the strontium platinum telluride Sr3PtTe4 in No. 11 was studied in DFT-r2SCAN, where its volume of the unit cell equals 2734 Å³ and its number of atoms in the cell equals 80.
Within optPBE-vdW, SrAu2Al2 in I4/mmm is found to have a volume of the unit cell of 221.4 Å³ and a number of atoms in the cell of 10.